First-principles data

| formula | symmetry | functional | result |
|---|---|---|---|
| Fe₂MnNi₃ | Pmmm, no. 47 | MEAM (force field) | cell volume 69.45 Å³; number of formula units Z 1; volume per atom 11.57 Å³ |
| Ta₂TiW | P4/mmm, no. 123 | MS1 | cell volume 67.85 Å³; number of formula units Z 1 |
| InPb | Pm-3m, no. 221 | r2SCAN | cell volume 57.85 Å³; number of atoms in the cell 2 |
| Ag₂PSbSr₂ | P-6m2, no. 187 | PBEsol | cell volume 150.6 Å³; number of atoms in the cell 6; volume per atom 25.09 Å³ |
| HfO₄V | R-3m, no. 166 | PBEsol | cell volume (hexagonal axes, 18 atoms) 173.0 Å³ |
| florenskyite (FePTi) | - | PBE | cell volume (Z = 4) 147.2 Å³; volume per atom 12.27 Å³ |
| ordered InP₀.₅Sb₀.₅ | P3m1, no. 156 | PBE | cell volume (4 atoms) 125.5 Å³; volume per atom 31.37 Å³ |
| MgPbSn₂Te₄ | Cmmm, no. 65 | WC | cell volume 484.0 Å³; number of formula units Z 2 |
| AlC₂Nb₂Ti | P6₃/mmc, no. 194 | SOGGA | cell volume (12 atoms) 152.8 Å³ |
| C₃Nb₂Ta | P-6m2, no. 187 | PBEsol | cell volume (12 atoms) 154.9 Å³ |
| B₂CeFe₃ | P6/mmm, no. 191 | PBEsol | cell volume 64.28 Å³; number of formula units Z 1 |
| half-Heusler BiDyPt | - | PBEsol | cell volume 295.9 Å³; number of atoms in the cell 12 |
| F₄Mn | Pmmn, no. 59 | r2SCAN+U | cell volume 234.0 Å³; number of atoms in the cell 20 |
| Be2BPN4 | P21/c | r2SCAN | cell volume (32 atoms) 238.4 Å³ |
| Rh2Ge3Te3 | R-3 | r2SCAN+rVV10 | cell volume (hexagonal axes, 96 atoms) 2156 Å³ |
| As₂Sn₂Sr | C2/m, no. 12 | optB88-vdW | cell volume (Z = 2) 298.3 Å³ |
| AgCd₂Cu₃Ge₂S₂Te₆ | P1, no. 1 | HSE06 | cell volume (16 atoms) 435.8 Å³ |
| F₆Li₂Si | P321, no. 150 | r2SCAN+rVV10 | cell volume (27 atoms) 254.9 Å³ |
| CsF₆KS | P312, no. 149 | PBEsol+D3(BJ) | cell volume 184.8 Å³; number of atoms in the cell 9 |
| CV₂ | P-3m1, no. 164 | LDA | cell volume (3 atoms) 31.04 Å³ |
| double perovskite Ca₂InNbO₆ | - | LDA | cell volume (Z = 2) 239.8 Å³ |
| AlBi₂CuS₅ | Pnma, no. 62 | r2SCAN+rVV10 | cell volume 809.3 Å³; number of formula units Z 4 |
| AgF2 | Cmce | optB88-vdW | cell volume 172.6 Å³; number of atoms in the cell 12; volume per atom 14.39 Å³ |
| BaSr4Lu2Bi4O18 | P21 | r2SCANh | cell volume 857.8 Å³; number of formula units Z 2 |
| Ge3Si5 | Pmm2 | Tersoff (force field) | cell volume (8 atoms) 167.6 Å³; volume per atom 20.95 Å³ |
| BaZn2P2 | P-3m1 | PBEsol | cell volume (5 atoms) 106.8 Å³; volume per atom 21.36 Å³ |
| Ag₂SbSc | P4/mmm, no. 123 | r2SCAN | cell volume (Z = 1) 81.04 Å³ |
| C₂IY₂ | C2/c, no. 15 | r2SCAN | cell volume (Z = 4) 416.2 Å³; volume per atom 20.81 Å³ |
| Ge₅Mn₃Y₂ | Ibam, no. 72 | PBE | cell volume (Z = 4) 680.0 Å³ |
| ZnO | P3m1 | r2SCAN+SOC | cell volume 236.0 Å³; number of atoms in the cell 20 |
| Ga₂In₂N₅Y | Immm, no. 71 | PBEsol | cell volume 234.0 Å³; number of atoms in the cell 20 |
| GeHfMgO₅ | Cmc2₁, no. 36 | r2SCAN+D3(BJ)-ATM | cell volume (Z = 4) 380.0 Å³ |